| Compound | Symmetry | Theory | Effective e_33 along the optimum direction [C/m²] | Longitudinal d_max [pC/N] | Highest piezoelectric d constant for shear deformation [pC/N] | Hydrostatic d coefficient magnitude [pC/N] | Maximum longitudinal piezoelectric voltage coefficient g_33* [mV m/N] | Largest squared electromechanical coupling coefficient for thickness vibration [%] |
|---|---|---|---|---|---|---|---|---|
| Sr2ZnSb2 | Cmc21 | r2SCAN+rVV10 and r2SCAN | 0.91 | 41.4 | 52.0 | 11.8 | 205 | 11.7 |
| trigonal manganese indium aluminum fluoride MnInAlF6 | P312, no. 149 | r2SCAN+U and HSE06 | 0.41 | 17.9 | 37.4 | 0.0 | 189 | 2.6 |